Mg2SiZn (Amm2) by r2SCAN => computed band gap 0.0 eV
indium monosulfide (InS) (I4/mmm), mobile holes (h⁺) by r2SCAN with spin–orbit coupling (remark: The undoped crystal's own electrons and holes change the coefficient by 10 μV/K or more up to 10¹⁹ per cm³ at 600 K and up to 10²⁰ at 900 K, and the second set's often at heavier doping and lower temperature too. Those values, of which some even have their sign reversed, hang on the gap, and on giving electrons and holes the same relaxation time. r2SCAN usually makes a gap too narrow. HSE06 gives these bands a gap of 0.63 eV) => thermoelectric power at 300 K and a carrier density of 1e+18 cm⁻³ 452 μV K⁻¹, thermoelectric power at 300 K and a carrier density of 1e+19 cm⁻³ 261 μV K⁻¹, thermoelectric power at 300 K and a carrier density of 1e+20 cm⁻³ 101 μV K⁻¹, thermoelectric power at 300 K and a carrier density of 1e+21 cm⁻³ 38 μV K⁻¹
MgMoRh6 (P4/mmm) by r2SCAN => elastic constant C11 429 GPa, elastic constant C12 88.5 GPa, elastic constant C13 182 GPa, elastic constant C33 376 GPa, elastic constant C44 182 GPa, elastic constant C66 83.2 GPa
Mg2SeTe (I-42d), (1 1 0) surface plane, 4.4 Å slab by HISS (remark: doubtful: it includes the strain energy of another functional's geometry) => surface energy σ 0.4 J m⁻²